Simulation summary

| Compound | Symmetry | System | Theory | Remark | Result |
|---|---|---|---|---|---|
| Li3NpTi2S6 | P-1 | - | r2SCAN | - | unsigned on-site spin magnetic moment (Np, w/ SOC) 3.21 μB; unsigned on-site spin magnetic moment (Ti, w/ SOC) 0.89 μB; total spin moment M_spin with spin–orbit coupling (SOC) 5.87 μB per formula unit |
| Ta5RhIr4 | P4/mmm | - | r2SCAN | - | main component Vzz of the EFG tensor at Rh 2.32 ×10²¹ V/m²; EFG asymmetry parameter η at the Rh site 0.00 |
| La12Co6Cu | Im-3 | - | r2SCAN | - | La 5d orbital occupancy per atom 2.3; centroid of the occupied La 5d PDOS (EF = 0) -1.50 eV; La 4f orbital occupancy per atom 0.2; centroid of the occupied La 4f PDOS (EF = 0) -1.21 eV; Co 3d orbital occupancy per atom 7.9; centroid of the occupied Co 3d PDOS (EF = 0) -1.72 eV |
| Sc5Sb2Te | Pnma | - | r2SCAN+rVV10 | - | magnetic moment 0.00 μB/atom |
| Li2MgHgAs2 | P-4m2 | - | HSE06 | - | calculated bandgap energy 0.79 eV |
| LaPtSb | P63mc | neutral La vacancy, 24-atom cell, from the pure elements | optB88-vdW | doubtful: it includes the strain energy of another functional's geometry | formation energy E_f 4.21 eV |
| ordered crystalline IGZO | - | migration of the K interstitial, +1 charge state | r2SCAN | r2SCAN's barrier changed by -0.36 eV from the smaller supercell to the larger, so it may not be converged in the cell's size; In r2SCAN a form with the displaced host atom further from the guest, or the host further rearranged, lies up to 0.2 eV below the lowest compact form; this method missed its lab check | ΔEm ([0 1 0] direction) 1.03 eV |
| Hf4CoPd | P4/mcc | - | r2SCAN | - | electronic density of states N(EF) with SO coupling 0.93 per eV per atom |
| Cd8Te7Se | F-43m | calculated at 300 K | r2SCAN+rVV10 | - | median mean free path of heat-carrying phonons 110 nm; median phonon group velocity (heat-carrying modes) 1.6 km/s; thermal-conductivity-weighted median phonon lifetime 96 ps |
| C40H26Br2 | C2 | - | r2SCAN+rVV10 | - | E_hull 168 meV atom⁻¹; E_coh 5.43 eV atom⁻¹; mass per unit volume 1.55 g/cc |
| Ag2Al | Cmcm | - | r2SCAN | - | density of states within about 0.2 eV of the Fermi energy 0.263 states/eV per atom; modulus of rigidity (Hill average) 35.80 GPa; VRH-averaged elastic modulus E 96.68 GPa; Hill-averaged Poisson ratio 0.350; longitudinal wave speed cL in a polycrystal 4.357 km/s; polycrystalline shear wave velocity 2.092 km/s |
| PaPuP2 | R-3m | - | r2SCAN | - | calculated bandgap energy 0.00 eV |
| Sr2SnBiP | P21/m | - | r2SCAN+rVV10 | - | calculated direct band gap 0.80 eV; calculated band gap with SOC 0.28 eV |
| Ge3Si3N8 | C2 | - | HSE06 | - | mass per unit volume 4.764 g/cc; mean distance to the closest neighbouring atom 1.757 Å; lattice constant a 9.333 Å; length of lattice vector b 6.615 Å; c 6.555 Å; β (conventional cell) 134.5 ° |
| GdCoAl4 | Cmcm | - | r2SCAN | - | magnetic moment 0.00 μB/atom |
| dicobalt nitride (Co2N) | P-31m | - | r2SCAN | - | main component Vzz of the EFG tensor at Co 2.66 ×10²¹ V/m²; EFG asymmetry parameter η at the Co site 0.83; magnitude of e²qQ/h at the Co site 27.1 MHz; highest ν_NQR(Co) 5.37 MHz |
| LaNiCuGa | R3m | - | r2SCAN | - | bare Drude plasma energy 4.53 eV; lowest principal unscreened plasma frequency 2.95 eV; lowest plasmon excitation energy 12.54 eV; plasmonic figure of merit −ε′/ε″ at 633 nm 0.36; solar absorptance of an opaque sample 39 %; VLT (10 nm film) 33 % |
| amorphous Ti0.9Y0.1O1.95 on a SiGe3 substrate | - | - | r2SCAN with hybrid band edges | a learned potential made the glass; this method failed its lab check | valence band offset (barrier for holes from SiGe3 into Ti0.9Y0.1O1.95) 2.958 eV |
| Hf4GaC2As | P-6m2 | - | r2SCAN | - | shear modulus μ 107 GPa; tensile modulus 262 GPa; Poisson's ratio ν 0.23; mass per unit volume 11.4 g/cc; B 161 GPa; elastic anisotropy index Aᵁ 0.08 |
| MoO3 | Cmcm | - | r2SCAN+rVV10 | - | linear pressure coefficient of Eg -3.9 meV/GPa; calculated volumetric deformation potential of the energy gap 0.15 eV; calculated derivative of the smallest direct gap with respect to ln V -0.04 eV; B 37.3 GPa |
| Li3Pd2 | I4/mmm | - | r2SCAN+D4 | - | atomic volume 13.4 Å³ per atom |
| La2LuS3 | P-3m1 | - | r2SCAN | - | E_form -2.31 eV atom⁻¹ |
| ScHfCoZn | P4mm | spins alternating (100) planes | PBEsol | doubtful | maximum spin magnetic moment on a single atom 0.000 μB |
| Co2NiPdN | P4/mmm | - | r2SCAN | - | λ at the reflectance dip 400 nm; dip reflectivity R_dip 39 % |